[r2SCAN+rVV10] Cu2HfSe3 (space group C2/m): conventional cell volume = 489.8 Å³, number of formula units Z = 4
[optB88-vdW] WSTe (space group Pm): conventional cell volume (Z = 4) = 278.1 Å³, volume per atom = 23.18 Å³
[r2SCAN] CaMg2Hg3O6 (space group C2/m): conventional cell volume (Z = 2) = 348.3 Å³, volume per atom = 14.51 Å³
[PBEsol] Si2N2O (space group Cmc21): conventional cell volume = 241.9 Å³, number of formula units Z = 4
[PET-MAD-S 1.6+D3(BJ) (machine-learned potential)] BiSeI (bismuth selenoiodide) (space group P21/m): conventional cell volume = 211.9 Å³, number of atoms in the cell = 6
[HSE06] Sc2VO5 (space group P1): conventional cell volume = 438.8 Å³, number of atoms in the cell = 40
[HSEsol] YSc3In2N6 (space group P3m1): conventional cell volume (Z = 1) = 144.0 Å³
[PBE+U] MnNiB3O7 (space group Cmme): conventional cell volume = 415.2 Å³, number of atoms in the cell = 48
[r2SCAN] Sc2GaSi (space group Amm2): conventional cell volume (8 atoms) = 152.1 Å³, volume per atom = 19.01 Å³
[r2SCAN] MgTiW3N6 (space group P-31m): conventional cell volume (Z = 2) = 226.8 Å³
[PET-OMat-S (machine-learned potential)] Al2TeS (space group R3m) (remark: doubtful: it relaxed to a cell whose proportions differ from the given one's by over 8%): conventional cell volume (hexagonal axes, 12 atoms) = 285.7 Å³
[r2SCAN+U] AlV2O4 (space group Pmma): conventional cell volume = 145.0 Å³, number of atoms in the cell = 14
[r2SCAN] Co4PtAl3 (space group P4mm): conventional cell volume (8 atoms) = 100.5 Å³
[PET-OMat-S (machine-learned potential)] YRhPb (space group P4/nmm): conventional cell volume (Z = 2) = 141.5 Å³, volume per atom = 23.59 Å³
[r2SCAN] Co4NiPt (space group C2/m): conventional cell volume (Z = 2) = 139.6 Å³, volume per atom = 11.63 Å³
[r2SCAN] CaMg7O8 (space group P3m1): conventional cell volume (16 atoms) = 198.5 Å³
[SevenNet-0 (machine-learned potential)] TaNbAs4 (space group P1): conventional cell volume = 110.7 Å³, number of formula units Z = 1
[TM] TlGaCl6 (space group R-3): conventional cell volume (hexagonal axes, Z = 3) = 555.4 Å³
[PET-MAD-S 1.6 (machine-learned potential)] Tl2PdHgCl6 (space group C2/m): conventional cell volume (20 atoms) = 580.0 Å³, volume per atom = 29.00 Å³
[PBEsol] Fe12GaGe3 (space group Imm2): conventional cell volume = 372.1 Å³, number of atoms in the cell = 32, volume per atom = 11.63 Å³
[r2SCAN] 9R-BaMnO3 (space group R-3m): conventional cell volume (hexagonal axes, 45 atoms) = 579.6 Å³
[PET-MAD-S 1.6 (machine-learned potential)] PdSi3P2 (space group P1): conventional cell volume = 205.8 Å³, number of atoms in the cell = 12
[r2SCAN+D3(BJ)-ATM] Cs2HfCl4Br2 (space group I4/mmm): conventional cell volume = 587.4 Å³, number of atoms in the cell = 18
[r2SCAN] AlSi2 (space group I41/amd): conventional cell volume = 263.4 Å³, number of formula units Z = 4
[HSE06+D3] BN (space group P63/mmc): conventional cell volume (4 atoms) = 38.00 Å³
[HSE06] Ti2ReB2 (space group P4/mbm): conventional cell volume (Z = 2) = 110.1 Å³
[PBE] Tm6RhCo (space group Pmc21): conventional cell volume (Z = 2) = 399.8 Å³, volume per atom = 24.99 Å³
[PBE] Ga2Al3Sb4As (space group R3m): conventional cell volume (hexagonal axes) = 863.5 Å³, number of formula units Z = 3
[r2SCAN] Hf3Pt4Sb4 (space group P-43m): conventional cell volume = 252.9 Å³, number of atoms in the cell = 11
[r2SCAN] Sr3Ca3RhPd2 (space group P-6): conventional cell volume = 259.3 Å³, number of atoms in the cell = 9
[r2SCAN] BaO (barium oxide) (space group R-3): conventional cell volume (hexagonal axes) = 1065 Å³, number of formula units Z = 18
[r2SCAN+rVV10] KAg3S2 (space group P-3m1): conventional cell volume (6 atoms) = 153.6 Å³